CoB<sub>2</sub>O<sub>4</sub> (cobalt metaborate) (I-42d, no. 122) | r2SCAN+U | volume of the unit cell 216.7 Å³ | number of formula units Z 4